## Al1 Cd1 Cu1 Te3 (space group Cm, monoclinic)
full matrix elements in PBEsol, on HSE06's bands results
μ_n computed using full matrix elements: 1400 cm²/(V s)